formula & symmetry & theory & result \\
\hline
schreibersite (Fe₃P) & - & PBE & unit cell volume 357.8 Å³; number of atoms in the cell 32 \\
stage-2 lithiated graphite (LiC₁₂) & - & GFN1-xTB (tight binding) & cell volume V (13 atoms) 110.8 Å³ \\
NiCu₃Al₄ & No. 65 & PBEsol & cell volume V 200.9 Å³; number of atoms in the cell 16 \\
Co₃OF₅ & No. 11 & r2SCAN & conventional cell volume (18 atoms) 196.9 Å³; volume per atom 10.94 Å³ \\
MgLaPd2Ge2 & P-3m1 & PBEsol & conventional cell volume (Z = 1) 113.7 Å³ \\
SrTa₂NbC₆ & No. 8 & PBE & unit cell volume (20 atoms) 252.8 Å³; volume per atom 12.64 Å³ \\
Sr₃PN & No. 8 & PBEsol & conventional cell volume 801.0 Å³; number of formula units Z 6 \\
MnVSe₃F & No. 1 & r2SCAN+rVV10 & volume of the unit cell (Z = 6) 727.9 Å³ \\
InAlP₂ & No. 115 & PET-OMat-S (machine-learned potential) & cell volume V (4 atoms) 93.71 Å³ \\
Sc₂RuIr & No. 225 & PET-OMAD-S (machine-learned potential) & conventional cell volume 255.4 Å³; number of formula units Z 4 \\
3R-ZrCl₂ & - & r2SCAN+rVV10 & unit cell volume (hexagonal axes) 192.8 Å³; number of formula units Z 3; volume per atom 21.42 Å³ \\
Ge2ZrTiO6 & R3m & optB88-vdW & cell volume V (hexagonal axes) 403.4 Å³; number of atoms in the cell 30 \\
CsCoS₂ & No. 64 & r2SCAN & volume of the conventional unit cell (32 atoms) 912.6 Å³ \\
Cu₂HgSiSe₄ & No. 121 & HSE06 & conventional cell volume (16 atoms) 364.7 Å³; volume per atom 22.79 Å³ \\
ZrPd₆Ge₃Si₃ & No. 187 & PBEsol & unit cell volume (Z = 1) 201.1 Å³ \\
Pd3B & P6322 & PBEsol & volume of the conventional unit cell (Z = 2) 103.8 Å³ \\